According to r2SCAN meta-GGA, In1 Sc1 Te3 [Cmc21, orthorhombic] has a refractive index for light polarized along the a axis of 3.184, a nb of 2.746 and a refractive index nc (E ∥ c) of 3.364.

According to r2SCAN meta-GGA, BaNbVO6 [P3] has a n (E ⊥ c) of 2.183 and a refractive index nc (E ∥ c) of 1.802.

At the r2SCAN meta-GGA level, As2 Mg2 Zn1 [P3m1, trigonal] shows a n (E ⊥ c) of 3.266 and a refractive index nc (E ∥ c) of 3.339.

According to r2SCAN meta-GGA, Be1 Mg1 P4 Si2 [I-4, tetragonal] has a n (E ⊥ c) of 2.870 and a refractive index nc (E ∥ c) of 2.919.

At the r2SCAN and r2SCAN+rVV10 level, Ga1 In1 P2 S8 [P222, orthorhombic] shows a refractive index for light polarized along the a axis of 2.066, a nb of 2.042 and a refractive index nc (E ∥ c) of 1.928.

According to r2SCAN meta-GGA, Sr4GeSe5 [I4] has a n (E ⊥ c) of 2.438 and a refractive index nc (E ∥ c) of 2.334.

At the r2SCAN meta-GGA level, Ga2SnO4 [Ama2] shows a refractive index for light polarized along the a axis of 1.987, a nb of 1.938 and a refractive index nc (E ∥ c) of 2.019.

According to r2SCAN meta-GGA, Br1 N1 O3 [P212121, orthorhombic] has a refractive index for light polarized along the a axis of 1.564, a nb of 1.533 and a refractive index nc (E ∥ c) of 2.403.

At the r2SCAN meta-GGA level, Ca1 Mg3 O12 Si4 [C2, monoclinic] shows a n for E ∥ (θ = 72° from z, φ = 180° from x) of 1.658, a nb of 1.664 and a n for E ∥ (θ = 18° from z, φ = 0° from x) of 1.683.

At the r2SCAN meta-GGA level, Cu1 Lu1 S2 [P3m1, trigonal] shows a n (E ⊥ c) of 2.791 and a refractive index nc (E ∥ c) of 2.741.

At the r2SCAN meta-GGA level, B2 Ge2 O5 [P1, triclinic] shows a n for E ∥ (θ = 69° from z, φ = −117° from x) of 1.884, a n for E ∥ (θ = 82° from z, φ = −24° from x) of 1.914 and a n for E ∥ (θ = 22° from z, φ = 86° from x) of 1.930.

According to r2SCAN meta-GGA, MgZnSnF6 [P312] has a n (E ⊥ c) of 1.628 and a refractive index nc (E ∥ c) of 1.642.

According to r2SCAN meta-GGA, MgTaVO6 [P42nm] has a n (E ⊥ c) of 2.608 and a refractive index nc (E ∥ c) of 2.649.